Calculated properties

r²SCAN gives AlFe2Si (space group Pm-3m) a magnetization M of 0.09 μ_B/atom.
r2SCAN+U predicts that SrV2As2O8F2 (space group P1) has a magnetization M of 0.00 μ_B/atom.
r2SCANh gives Ba16WTe7O40 (space group P-1) a magnetization M of 0.00 μ_B/atom.
r2SCAN+rVV10 predicts that MgGaP12ON21 (space group P21/m) has a magnetization M of 0.00 μ_B/atom.
r2SCAN+U+rVV10 gives C12H22Cl2CoN2O12 (space group P-1) a magnetization M of 0.06 μ_B/atom.
HSE predicts that WPt2Ni (space group I4/mmm) (on the lattice of TaPt2Ni) has a magnetization M of 0.08 μ_B/atom.
r²SCAN predicts that Mn2CaGe2 (space group I4/mmm) has a magnetization M of 0.00 μ_B/atom.
r²SCAN predicts that Mn2MoGeN (space group P4/mmm) has a magnetization M of 0.00 μ_B/atom.